We ran PBEsol+D3(BJ) on chalcopyrite CuAlS2 (space group I-42d, #122) and found that its median energy of the optical transitions is 5.819 eV. We ran r2SCAN+rVV10 on PbSnO3 (space group R-3c, #167) and found that its median energy of the optical transitions is 6.752 eV and its energy relative to the Fd-3m structure is -125.9 meV/atom. We ran DFT-r2SCAN on YLuAl2O6 (space group P-3m1, #164) and found that its median energy of the optical transitions is 11.10 eV. When PbHfO3 (space group R-3c, #167) is calculated with DFT-HSE06, the median energy of the optical transitions is 7.992 eV. We ran HSE06+BSE on SrAsH (space group R3m, #160) (+1.5% biaxial strain in the (0001) plane) and found that its median energy of the optical transitions is 3.864 eV. We ran DFT-PBEsol on Sr8SnPbO12 (space group R-3, #148) (-2% uniaxial strain along [11-20]) and found that its median energy of the optical transitions is 7.956 eV, its energy relative to the unstrained cell is 1.993 meV/atom and its uniaxial stress, positive in tension is -2.113 GPa. We ran v2-sregTM on Cd3HgS4 (space group Amm2, #38) (+1.5% biaxial strain in the (010) plane) and found that its median energy of the optical transitions is 5.065 eV. We ran DFT-PBEsol on NaGaTe2 (space group P-4m2, #115) (-0.5% biaxial strain in the (001) plane) and found that its median energy of the optical transitions is 4.075 eV, its energy relative to the unstrained cell is 0.339 meV/atom and its mean in-plane stress, positive in tension is -0.248 GPa. When CuAlSe2 (space group P63/mmc, #194) is calculated with DFT-PBEsol, the median energy of the optical transitions is 4.806 eV. When CuAlSnSe4 (space group I-4) is calculated with DFT-r2SCAN, the median energy of the optical transitions is 4.541 eV.